First-principles data

Calculations on delafossite PdCoO₂ (space group R3̄m, rhombohedral) with PET-MAD-S 1.6 (machine-learned potential) yield a frequency of the lowest Γ-point optical mode (negative values denote imaginary frequencies) of 151.9 1/cm.
With PET-MAD-S 1.6 (machine-learned potential), we obtain for Sr₆Ca₂N₄Se (space group R3m, rhombohedral) a frequency of the lowest Γ-point optical mode (negative values denote imaginary frequencies) of 58.76 1/cm.
Calculations on CdZn4O5 (space group R3m) with DFT-r2SCAN yield a frequency of the lowest Γ-point optical mode (negative values denote imaginary frequencies) of 36.65 1/cm, a lattice thermal conductivity (κxx + κyy + κzz)/3 at 300 K of 12.91 W/m-K, a lattice contribution to the thermal conductivity normal to the c axis at 300 K of 16.26 W/m-K and a direction-averaged lattice contribution to the thermal conductivity at 300 K with every element isotopically pure of 13.76 W/m-K.
With SevenNet-l3i5 (machine-learned potential), we obtain for Ti₃C₂N (space group P3̄m1, trigonal) (+0.8% uniaxial strain along [1-100]) a frequency of the lowest Γ-point optical mode (negative values denote imaginary frequencies) of 174.7 1/cm.
Calculations on HfZr3Ti3Sn (space group P3m1) with PET-MAD-S 1.6 (machine-learned potential) yield a frequency of the lowest Γ-point optical mode (negative values denote imaginary frequencies) of 43.12 1/cm.
With DFT-r2SCAN, we obtain for TaOs₂In (space group Fm3̄m, cubic) a frequency of the lowest Γ-point optical mode (negative values denote imaginary frequencies) of 135.5 1/cm.
Calculations on ordered AlP₀.₈As₀.₂ (space group I4̄, tetragonal) (at 2 GPa) with DFT-PBEsol yield a frequency of the lowest Γ-point optical mode (negative values denote imaginary frequencies) of 131.3 1/cm, a lattice thermal conductivity (κxx + κyy + κzz)/3 at 300 K of 37.86 W/m-K, a lattice contribution to the thermal conductivity normal to the c axis at 300 K of 38.02 W/m-K, a c-axis component of the lattice thermal conductivity tensor at 300 K of 37.52 W/m-K and a direction-averaged lattice contribution to the thermal conductivity at 300 K with every element isotopically pure of 37.86 W/m-K.
With DFT-r2SCAN, we obtain for Na₂LiRhH₆ (space group P3̄m1, trigonal) a frequency of the lowest Γ-point optical mode (negative values denote imaginary frequencies) of 135.0 1/cm.